Simulation summary

| Crystal | Space group | Method | Optical dielectric constant (real part, 633 nm) | Imaginary part of the relative permittivity at 633 nm |
|---|---|---|---|---|
| CaNiPdP2 | I-4m2 | DFT-r2SCAN | 1.7 | 12 |
| Sr2MgNi4Sn3 | P-4m2, #115 | DFT-r2SCAN | -4.9 | 11 |